DFT results

Task: estimate the r2SCAN meta-GGA result for NiRhSi4 (space group R-3m).
Answer: first-neighbor distance r(Ni–Si) 2.33 Å and first-neighbor distance r(Rh–Si) 2.41 Å